indium antimonide-I by PBE → cell volume V (Z = 4) 291.2 Å³
fcc platinum by PBE → volume of the unit cell (4 atoms) 62.44 Å³
C4H6N4 (C2/c, no. 15) by r2SCAN+rVV10 → volume of the conventional unit cell 943.0 Å³, number of formula units Z 8, volume per atom 8.420 Å³
MoWTe4 (P-6m2, no. 187) by LDA → volume of the conventional unit cell (6 atoms) 144.8 Å³